First-principles data

r2SCAN+rVV10 predicts that CuScSeSrTe2 (space group No. 63) has a bandgap pressure coefficient αP of -41.8 meV/GPa, a calculated band gap volume deformation potential of 2.22 eV, a calculated V(∂Eg^dir/∂V) of 1.48 eV and a modulus of hydrostatic compression of 53.0 GPa.
r2SCAN+rVV10 predicts that Bi6MnTe10 (bismuth manganese telluride) (space group No. 166) has a bandgap pressure coefficient αP of -120 meV/GPa, a calculated band gap volume deformation potential of 3.50 eV, a calculated V(∂Eg^dir/∂V) of 3.34 eV, a volume dependence of the magnetic moment, ∂ln m/∂ln V of -0.01 and a modulus of hydrostatic compression of 29.2 GPa.
r2SCAN gives Cl4Gd2S (space group No. 15) a bandgap pressure coefficient αP of 38.6 meV/GPa, a calculated band gap volume deformation potential of -1.93 eV, a calculated V(∂Eg^dir/∂V) of -1.97 eV, a volume dependence of the magnetic moment, ∂ln m/∂ln V of 0.01 and a modulus of hydrostatic compression of 50.0 GPa.
r2SCAN+rVV10 predicts that F2OSi (space group No. 52) has a bandgap pressure coefficient αP of -10.4 meV/GPa, a calculated band gap volume deformation potential of 0.02 eV, a calculated V(∂Eg^dir/∂V) of 0.02 eV and a modulus of hydrostatic compression of 2.0 GPa.
r2SCAN+U gives MgO7P2V (space group No. 2) a bandgap pressure coefficient αP of 12.8 meV/GPa, a calculated band gap volume deformation potential of -1.02 eV, a calculated V(∂Eg^dir/∂V) of -1.88 eV, a volume dependence of the magnetic moment, ∂ln m/∂ln V of 0.01 and a modulus of hydrostatic compression of 79.6 GPa.
r2SCAN gives SrPtV2O8 (strontium platinum vanadium oxide) (space group No. 164) a bandgap pressure coefficient αP of 11.6 meV/GPa, a calculated band gap volume deformation potential of -0.95 eV, a calculated V(∂Eg^dir/∂V) of -1.01 eV and a modulus of hydrostatic compression of 81.9 GPa.
r2SCAN+U predicts that Rb2Co(H2P2O7)2·2H2O (space group P-1) has a bandgap pressure coefficient αP of -13.3 meV/GPa, a calculated band gap volume deformation potential of 0.30 eV, a calculated V(∂Eg^dir/∂V) of 0.30 eV, a volume dependence of the magnetic moment, ∂ln m/∂ln V of -0.01 and a modulus of hydrostatic compression of 22.7 GPa.
r2SCAN predicts that RbAuO2 (space group Cmcm) has a bandgap pressure coefficient αP of 13.7 meV/GPa, a calculated band gap volume deformation potential of -0.27 eV, a calculated V(∂Eg^dir/∂V) of -0.21 eV and a modulus of hydrostatic compression of 19.4 GPa.
r2SCAN gives Al2(SeO4)3 (space group R-3) a bandgap pressure coefficient αP of 59.5 meV/GPa, a calculated band gap volume deformation potential of -3.62 eV, a calculated V(∂Eg^dir/∂V) of -3.78 eV and a modulus of hydrostatic compression of 60.9 GPa.
r2SCAN+U gives BaCo4InO7 (barium cobalt indium oxide) (space group No. 1) a bandgap pressure coefficient αP of -10.1 meV/GPa, a calculated band gap volume deformation potential of 1.33 eV, a calculated V(∂Eg^dir/∂V) of 1.33 eV, a volume dependence of the magnetic moment, ∂ln m/∂ln V of 0.17 and a modulus of hydrostatic compression of 132 GPa.
r2SCAN+U predicts that Na3TiP3O9N (space group P1) has a bandgap pressure coefficient αP of 0.3 meV/GPa, a calculated band gap volume deformation potential of -0.01 eV, a calculated V(∂Eg^dir/∂V) of 0.03 eV, a volume dependence of the magnetic moment, ∂ln m/∂ln V of -0.05 and a modulus of hydrostatic compression of 48.5 GPa.
r2SCAN predicts that AuSiP (space group R3m) has a bandgap pressure coefficient αP of -1.9 meV/GPa, a calculated band gap volume deformation potential of 0.15 eV, a calculated V(∂Eg^dir/∂V) of 3.40 eV and a modulus of hydrostatic compression of 77.9 GPa.
r2SCAN+rVV10 gives Ba3GeS5 (space group No. 140) a bandgap pressure coefficient αP of -4.2 meV/GPa, a calculated band gap volume deformation potential of 0.18 eV, a calculated V(∂Eg^dir/∂V) of 0.18 eV and a modulus of hydrostatic compression of 43.8 GPa.
r2SCAN+U predicts that ZrTaVO6 (zirconium tantalum vanadium oxide) (space group No. 102) has a bandgap pressure coefficient αP of -6.3 meV/GPa, a calculated band gap volume deformation potential of 1.39 eV, a calculated V(∂Eg^dir/∂V) of 1.39 eV, a volume dependence of the magnetic moment, ∂ln m/∂ln V of 0.20 and a modulus of hydrostatic compression of 222 GPa.
r2SCAN+rVV10 predicts that AgBaLaSeTe2 (space group No. 63) has a bandgap pressure coefficient αP of -60.6 meV/GPa, a calculated band gap volume deformation potential of 2.56 eV, a calculated V(∂Eg^dir/∂V) of 1.31 eV and a modulus of hydrostatic compression of 42.3 GPa.
r2SCAN predicts that BiCuS2 (space group Pm) has a bandgap pressure coefficient αP of -28.3 meV/GPa, a calculated band gap volume deformation potential of 1.19 eV, a calculated V(∂Eg^dir/∂V) of -5.54 eV and a modulus of hydrostatic compression of 42.0 GPa.